First-principles data

With r²SCAN, we obtain for CsCaP3O9 [Pnma] a unit cell volume (Z = 4) of 962.6 Å³.

With r²SCAN, we obtain for YbCo5P3 [Pnma] a unit cell volume (Z = 4) of 427.7 Å³.

Calculations on Zr3GaC4 [#221] with r²SCAN yield a unit cell volume of 101.6 Å³ and a number of atoms in the cell of 8.

With r²SCAN+rVV10, we obtain for YbAgSb [#62] a unit cell volume (12 atoms) of 285.7 Å³.

Calculations on zinc-blende InAs [F-43m] with PBE yield a unit cell volume of 237.1 Å³ and a number of formula units Z of 4.

With LDA, we obtain for A15 V3Ga [Pm-3n] a unit cell volume (Z = 2) of 102.0 Å³.

Calculations on GaAl5N6 [#156] with PET-MAD-S 1.6 (machine-learned potential) yield a unit cell volume of 126.9 Å³ and a number of formula units Z of 1.

Calculations on AsTeCl [#186] with LDA yield a unit cell volume of 151.9 Å³ and a number of atoms in the cell of 6.